Calculated properties

[r2SCAN meta-GGA] YScPdPt (Amm2): shear modulus G = 33.1 GPa, tensile modulus = 90.1 GPa, ν = 0.36, crystallographic density Dx = 8.85 g/cc, B = 105 GPa, elastic anisotropy (universal index) = 0.45
[r2SCAN+rVV10] Ag1 Al1 Rb2 Sb2 (Ibam): formation energy per atom = -0.4 eV atom⁻¹
[r2SCAN meta-GGA] Mg2 O4 Si1 (Cmc21), T/K = 600: κ_lat (a axis) = 7.5 W m-1 K-1, κ_lat (b axis) = 3.9 W m-1 K-1, phonon thermal conductivity parallel to c = 4.8 W m-1 K-1
[r2SCAN meta-GGA] Ni7P4 (P-6m2): average volume of nickel atoms by Bader partitioning = 10.1 Å³, average volume of phosphorus atoms by Bader partitioning = 13.5 Å³
[r2SCAN+U] Na2CeCl5 (Cmcm): formation energy per atom = -2.3 eV atom⁻¹
[B3LYP] Li2 O6 Te1 W1 (P21/c), structure from r2SCAN relaxation: calculated min. direct gap = 5.30 eV
[r2SCAN meta-GGA] Bi1 Ca4 Ir1 (C2/c): volume per atom = 31 Å3/atom
[r2SCAN+rVV10] monolayer antimonene on MoSi2(110): energy per unit area to separate the interface into unrelaxed slabs = 1.297 J m⁻², interfacial spacing = 2.642 angstrom, WF of the contact = 4.144 eV, vacuum level (VL) shift due to the added sheet = -0.062 eV